Calculated properties

compound	symmetry	method	remark	magnetic moment per formula unit [μB]
orthorhombic Eu1 Fe2 La1 O6	Pmn2_1, orthorhombic	r²SCAN+U	-	6.0
tetragonal Al3 Eu1 Mg1	I-4m2, tetragonal	r2SCAN meta-GGA	another spin order may be lower	7.03
orthorhombic Bi3 La1 S6	Pmc2_1, orthorhombic	r²SCAN+rVV10	-	0.00
CdCr2SnO6	R3	mTASK	other calculations of this phase find no net moment	6.0
beta-ReCl4	P2/c	r2SCAN meta-GGA	-	0.00
monoclinic Cr1 Pt3 S8	C2/m, monoclinic	vdW-DF-cx	another spin order may be lower	2.55
orthorhombic F6 K1 Nb1 V1	Pmmm, orthorhombic	r²SCAN+U+rVV10	-	0.00
monoclinic Ag3 Au1 Cd1	Cm, monoclinic	r2SCAN meta-GGA	-	0.00
CoRuPt2Ni4	Pmmm	DFT (PBEsol)	another spin order may be lower	2.45
TiTaO4	Cmm2	r²SCAN+U	-	0.00
SnO(SO4)	C2/c	r²SCAN+rVV10	-	0.00
Fe2IrBe	F-43m	r2SCAN meta-GGA	-	5.93
monoclinic Co1 Ge1 Li2 O4	P2/m, monoclinic	r2SCAN meta-GGA	another spin order may be lower	3.00
monoclinic Co2 Fe3 Pt5	P2/m, monoclinic	DFT (PBEsol)	another spin order may be lower	14.34
PbO	P4/nmm	r²SCANh	-	0.00
trigonal As2 Bi4 Se3	P-3m1, trigonal	r2SCAN meta-GGA	-	0.00
LaVO3	Imma	DFT (PBE)	other calculations of this phase find no net moment	2.0
TiCo2Pt	P4/mmm	r2SCAN meta-GGA	doubtful	1.82
Mg3Sb2	P-3m1	r²SCAN+rVV10	-	0.00
Mg3(BO3)F3	P63/m	r2SCAN meta-GGA	-	0.00
trigonal Cu2 Ni3 Pt13	P-31m, trigonal	r2SCAN meta-GGA	-	4.34
rhombohedral Ge4 S1 Se1 Te2	R3m, rhombohedral	DFT (PBE)	-	0.00
trigonal Ca1 F6 Mn1 Zn1	P312, trigonal	DFT (PBEsol)	another spin order may be lower	5.00
monoclinic Si3 Sr3 Y2	C2/c, monoclinic	r2SCAN meta-GGA	the magnetic order is undecided	0.09